{"compound": "Ra2Cu2CmNbO8", "space_group": "No. 123", "method": "DFT (r2SCAN)", "formation energy [eV/atom]": -2.50}
{"compound": "zinc-blende indium(III) phosphide", "space_group": "No. 216", "system": "complex formed by a missing In atom and a missing P atom (v_In–v_P)", "method": "hybrid DFT (HSE06)", "metastable transition level above valence band (0/-1) [eV]": 1.23, "metastable transition level below conduction band (0/-1) [eV]": 0.12, "metastable transition level above valence band (-1/-2) [eV]": 0.72, "metastable transition level below conduction band (-1/-2) [eV]": 0.63}
{"compound": "FeOCl-type titanium nitride bromide", "system": "missing N atom (v_N), Δμ from equilibrium with the host's decomposition products", "method": "r²SCAN+rVV10 with HSE06 band edges", "remark": "further charges may be stable", "formation energy with Fermi level in mid gap [eV]": 0.15}
{"compound": "Co6BSnPb", "space_group": "P4/nmm", "method": "AM05", "magnetic moment [μB/atom]": 0.16}
{"compound": "double perovskite TaFeCa2O6", "method": "r²SCAN+U and HSE06", "electronic permittivity": 4.52, "ionic permittivity": 28.6, "refractive index": 2.13, "birefringence": 0.014, "reflectance below the gap": 0.130, "electronic polarisability [Å³ per formula unit]": 15.1}
{"compound": "OsSc4Cl4", "space_group": "No. 15", "method": "HSE06 + SOC", "undoped conductivity over relaxation time (600 K) [×10¹⁸ per Ω m s]": 3.8e-05, "undoped conductivity over relaxation time (900 K) [×10¹⁸ per Ω m s]": 0.0038}
{"compound": "Dy2OS2", "space_group": "No. 14", "system": "missing S atom (v_S), on the 4e position, fractional coordinates 0.42, 0.22, 0.47", "method": "r²SCAN with HSE06 band edges", "remark": "further charges may be stable; 4f levels left out", "transition level above valence band (+2/+1) [eV]": 2.12, "transition level below conduction band (+2/+1) [eV]": 1.42, "transition level above valence band (+1/0) [eV]": 2.75, "transition level below conduction band (+1/0) [eV]": 0.79}
{"compound": "Sn2InPt9", "space_group": "No. 123", "system": "neutral antisite Pt on the Sn sublattice (Pt_Sn), 24-atom host supercell, chemical potentials taken from the elemental phases", "method": "DFT-PBEsol", "formation energy [eV]": 2.30}
{"compound": "RhAgGeS4", "space_group": "No. 74", "method": "r²SCAN + SOC", "remark": "The undoped crystal's own electrons and holes change the coefficient by 10 μV/K or more up to 10¹⁹ per cm³ at 900 K, and the second set's often at heavier doping and lower temperature too. Those values hang on the gap, and on giving electrons and holes the same relaxation time. r2SCAN usually makes a gap too narrow. HSE06 gives these bands a gap of 1.52 eV", "undoped Seebeck coefficient (600 K) [μV/K]": -372, "undoped Seebeck coefficient (900 K) [μV/K]": -337}
{"compound": "Pcca BiGaO3(010) on R-3c Ga2O3(01-12), fit 2", "method": "r²SCAN+rVV10", "work of separation [J/m²]": 0.641, "shortest distance across [Å]": 2.04, "interface dipole [eV]": -1.58}
{"compound": "Pt(001)–Sn-terminated orthorhombic perovskite-structured CaSnO3(010) interface", "method": "r²SCAN+rVV10 with HSE06 band edges", "electron barrier [eV]": 2.01}
{"compound": "amorphous Si68Al26B6 oxynitride with 18% N", "method": "r²SCAN+rVV10", "remark": "a learned potential made the glass", "harmonic heat capacity (500 K) [J/(g K)]": 0.991, "harmonic heat capacity (600 K) [J/(g K)]": 1.06}
{"compound": "CaSiSeO6", "space_group": "No. 149", "method": "DFT-PBEsol", "volume [Å³/atom]": 11.1}
{"compound": "α-quartz silicon dioxide", "space_group": "No. 154", "system": "complex formed by As on the Si site and C on the O site (As_Si–C_O)", "method": "DFT (r2SCAN)", "remark": "As_Si–C_O can rearrange into a lower defect", "metastable transition level above valence band (-1/-2) [eV]": 6.56}
{"compound": "Pr2O2Se", "space_group": "P-3m1", "system": "at 600 K", "method": "DFT (r2SCAN)", "lattice thermal conductivity [W/(m K)]": 6.1, "isotopically pure lattice thermal conductivity [W/(m K)]": 6.2, "lattice thermal conductivity in 100 nm grains [W/(m K)]": 4.5, "lattice thermal diffusivity [mm²/s]": 3.1, "isochoric heat capacity [MJ/(m³ K)]": 1.99, "heat capacity weighted anharmonic linewidth percent of frequency": 3.1}
{"compound": "Ba4CaAl5Sn", "space_group": "P-6m2", "method": "DFT (r2SCAN)", "electrons per atom (filled shells, Sn 5p)": 4.3, "band centre from the Fermi level (filled shells, Sn 5p) [eV]": -1.09}